Computed values

1. Pu4As3P [Pm-3m]: HSE06 hybrid DFT (remark: doubtful: the cells may be in different spin or electronic states, so their differences needn't come from the stated change; another spin order may be lower) total spin moment 19.92 μB/formula unit
2. skutterudite rhodium triantimonide: r2SCAN meta-GGA total spin moment 0.00 μB/formula unit
3. melilite-type Sr2MnSi2O7: r2SCAN meta-GGA total spin moment 0.00 μB/formula unit
4. Ba3Gd2O7 [I4/mmm]: r2SCAN meta-GGA (remark: the magnetic order is undecided) total spin moment 12.0 μB/formula unit
5. Sc3AsSe2 [Immm, #71]: r2SCAN meta-GGA total spin moment 0.00 μB/formula unit
6. MnTaN [P4/nmm, #129]: r2SCAN meta-GGA total spin moment 0.00 μB/formula unit
7. LaScSb2 [R-3m, #166]: r2SCAN meta-GGA total spin moment 0.00 μB/formula unit
8. 1T-NiTe2 [P-3m1]: vdW-DF-cx total spin moment 0.00 μB/formula unit
9. MnCo3Ga4 [P4/mmm, #123]: MS2 total spin moment 3.37 μB/formula unit
10. NdIrCl [R-3m, #166]: rev-vdW-DF2 (remark: 4f moments left out) total spin moment 0.00 μB/formula unit
11. CoNi3PbGe [P3m1, #156]: r2SCAN meta-GGA (remark: another spin order may be lower) total spin moment 1.04 μB/formula unit
12. Fe2SiO5 [Cmc21, #36]: r2SCAN meta-GGA total spin moment 0.00 μB/formula unit